InAl4P4As (space group I-4) was studied in PBEsol+D3(BJ), where its hole effective mass (harmonic mean over directions) equals 0.302 m_e. Within PBEsol, BaCaBiBr (space group R-3m) (under uniaxial strain of -4.5% in the [1-100] direction) is found to have a hole effective mass (harmonic mean over directions) of 1.081 m_e, a ΔE vs. the undeformed cell of 6.908 meV/atom and a uniaxial stress (+ tensile, − compressive) of -1.206 GPa. Within HISS, C13H16Ru (space group P2_12_12_1) (at 8 GPa) (remark: doubtful) is found to have a hole effective mass (harmonic mean over directions) of 4.240 m_e. tetragonal perovskite potassium niobate (under +1.8% shear between [110] and [001]) was studied in WC (remark: doubtful), where its hole effective mass (harmonic mean over directions) equals 1.505 m_e. Within r²SCAN, Ba4BiAsO8 (space group Cmmm) is found to have a hole effective mass (harmonic mean over directions) of 1.151 m_e. Within optB86b-vdW, Ga2Al2N3P (space group Cmm2) (remark: doubtful: the gap is so narrow that the bands may be inverted) is found to have a hole effective mass (harmonic mean over directions) of 0.344 m_e. Within r²SCAN, Au2Ga2SeS3 (space group Cm) is found to have a hole effective mass (harmonic mean over directions) of 0.587 m_e, a largest normal-mode wavenumber at the simulation cell's Brillouin-zone center of 371.5 cm-1 and an energy relative to the composition-weighted average of AuGaSe2 and AuGaS2 in their I-42m forms of 1.449 meV/atom. Within r2SCAN+D3(BJ)-ATM, Ba3SrTa2Se9 (space group P-3m1) is found to have a hole effective mass (harmonic mean over directions) of 0.607 m_e. Within PBEsol, BeGa2Te4 (space group I-4) (+1% (001) biaxial strain) is found to have a hole effective mass (harmonic mean over directions) of 0.229 m_e, a ΔE vs. the undeformed cell of 0.998 meV/atom and an avg. in-plane stress (+ = tension) of 0.659 GPa. C8H4Cl2N2 (space group C2/c) (at 4 GPa) was studied in r2SCAN+D3(BJ), where its hole effective mass (harmonic mean over directions) equals 1.291 m_e. Within PBEsol, UBi2O6 (space group P-3m1) (+3% biaxial strain in (0001), no Poisson relaxation) is found to have a hole effective mass (harmonic mean over directions) of 1.940 m_e, a ΔE vs. the undeformed cell of 26.34 meV/atom and an avg. in-plane stress (+ = tension) of 9.543 GPa. ordered MoSe0.5Te1.5 (space group P2/m) was studied in r²SCAN, where its hole effective mass (harmonic mean over directions) equals 1.951 m_e. Within rVV10, In2AlGaO6 (space group Cm) (remark: doubtful) is found to have a hole effective mass (harmonic mean over directions) of 1.653 m_e. C2HgN2Se2 (space group P2_1/c) (under uniaxial strain of -3% in the [010] direction) was studied in rVV10, where its hole effective mass (harmonic mean over directions) equals 1.173 m_e, its ΔE vs. the undeformed cell equals 0.820 meV/atom and its uniaxial stress (+ tensile, − compressive) equals -0.425 GPa. Within r²SCAN, Ag2InF5 (space group Immm) (remark: doubtful) is found to have a hole effective mass (harmonic mean over directions) of 3.764 m_e. Within HISS, C10H6Ga2F4N4 (space group C2/m) (under uniaxial strain of +3% in the [001] direction) (remark: doubtful) is found to have a hole effective mass (harmonic mean over directions) of 2.838 m_e. Within PBEsol, Fr5CuO2Te (space group P4/mmm) (remark: doubtful: the gap is so narrow that the bands may be inverted) is found to have a hole effective mass (harmonic mean over directions) of 1.932 m_e. Within r²SCAN, Mg4Be3S6Se (space group R3m) is found to have a hole effective mass (harmonic mean over directions) of 0.673 m_e. KNaCdS2 (space group P2/c) was studied in PBEsol (remark: doubtful), where its hole effective mass (harmonic mean over directions) equals 2.493 m_e. Ba2AuP (space group Fm-3m) was studied in r2SCAN+SOC, where its hole effective mass (harmonic mean over directions) equals 0.254 m_e. Within r²SCAN, BaSrGaNbO6 (space group F-43m) (1 + 1 superlattice) (remark: doubtful) is found to have a hole effective mass (harmonic mean over directions) of 1.255 m_e. CO2 (space group P42/mnm) (at 1.5 GPa) was studied in r2SCAN+D3(BJ) (remark: doubtful), where its hole effective mass (harmonic mean over directions) equals 2.516 m_e. Cd2GeSiN4 (space group I-4) was studied in r²SCAN, where its hole effective mass (harmonic mean over directions) equals 1.092 m_e. Within r2SCAN+D4, silica (SiO2) (space group P6_322) (-2.4% [0001] uniaxial strain, lateral dimensions fixed) is found to have a hole effective mass (harmonic mean over directions) of 1.652 m_e, a ΔE vs. the undeformed cell of 7.619 meV/atom and a uniaxial stress (+ tensile, − compressive) of -6.087 GPa.